## orthorhombic Ta₃Nb₂W (Cmmm)
HSEsol results
volume of the unit cell: 206.3 Å³
number of atoms in the cell: 12

## LaAl2BO6 (R32)
SevenNet-l3i5 (machine-learned potential) results
volume of the unit cell (hexagonal axes): 300.8 Å³
number of formula units Z: 3

## orthorhombic Sr₂CuGa₃ (Pmm2)
PBEsol results
volume of the unit cell: 142.8 Å³
number of formula units Z: 1

## hexagonal La₅Ge₃ (P6₃/mcm)
r2SCAN results
volume of the unit cell: 491.2 Å³
number of formula units Z: 2
volume per atom: 30.70 Å³

## monoclinic BiZnO₂Cl (P2₁/m)
r2SCAN+D4 results
volume of the unit cell: 172.9 Å³
number of atoms in the cell: 10

## hexagonal Y₃FeCd₃Sb₂ (P6̄2m)
PBE results
volume of the unit cell (Z = 1): 217.1 Å³

## monoclinic GeS₂ (C2/c)
r2SCAN+rVV10 results
volume of the unit cell: 839.9 Å³
number of atoms in the cell: 36

## monoclinic NaAuO₂ (C2/m)
r2SCAN results
volume of the unit cell: 106.4 Å³
number of atoms in the cell: 8
volume per atom: 13.30 Å³

## monoclinic Na₃NdBi₂S₆ (C2/m)
r2SCAN results
volume of the unit cell: 578.2 Å³
number of atoms in the cell: 24

## tetragonal Rb₂Li₂STe (P4mm)
PET-OMat-S (machine-learned potential) results
volume of the unit cell: 170.9 Å³
number of formula units Z: 1

## orthorhombic Fe₅Co₆Pb (Immm)
PBEsol results
volume of the unit cell (Z = 2): 285.0 Å³
volume per atom: 11.87 Å³

## RuOsAl4 (Cmmm)
PBEsol results
volume of the unit cell: 164.8 Å³
number of formula units Z: 2

## rhombohedral ordered In₀.₅Al₀.₅P₀.₇₅As₀.₂₅ (R3m)
r2SCAN results
volume of the unit cell (hexagonal axes, 24 atoms): 567.9 Å³
volume per atom: 23.66 Å³

## rhombohedral Ca₂N (R3̄m)
optB86b-vdW results
volume of the unit cell (hexagonal axes): 209.2 Å³
number of atoms in the cell: 9
volume per atom: 23.25 Å³

## orthorhombic IrCu₂NiAl₄ (Pmm2)
SevenNet-l3i5 (machine-learned potential) results
volume of the unit cell (8 atoms): 104.8 Å³

## tetragonal MgZr₂Au (P4mm)
PBEsol results
volume of the unit cell: 81.92 Å³
number of atoms in the cell: 4
volume per atom: 20.48 Å³

## tetragonal HfSc₂MnRu₂ (I4/mmm)
MACE-MPA-0 (machine-learned potential) results
volume of the unit cell (Z = 4): 404.8 Å³

## monoclinic YLuSi₂O₇ (C2)
MACE-MPA-0 (machine-learned potential) results
volume of the unit cell: 287.4 Å³
number of atoms in the cell: 22
volume per atom: 13.06 Å³

## orthorhombic NbW₂ (Fmmm)
PBEsol results
volume of the unit cell: 194.4 Å³
number of formula units Z: 4
volume per atom: 16.20 Å³

## monoclinic MgGeO₃ (C2/m)
rigid-ion Morse (force field) results
volume of the unit cell: 221.6 Å³
number of atoms in the cell: 20

## rhombohedral LuInO₃ (R3̄c)
SevenNet-l3i5 (machine-learned potential) results
volume of the unit cell (hexagonal axes, 30 atoms): 421.7 Å³

## tetragonal BaNi₂GeSn (I4mm)
PET-OMat-S (machine-learned potential) results
volume of the unit cell (10 atoms): 221.5 Å³

## trigonal NbMoS₂Se₂ (P3m1)
GFN1-xTB (tight binding) results
volume of the unit cell (Z = 1): 107.5 Å³
volume per atom: 17.92 Å³

## hexagonal La₃RhAl₃Ge₂ (P6̄2m)
PBEsol results
volume of the unit cell: 195.8 Å³
number of atoms in the cell: 9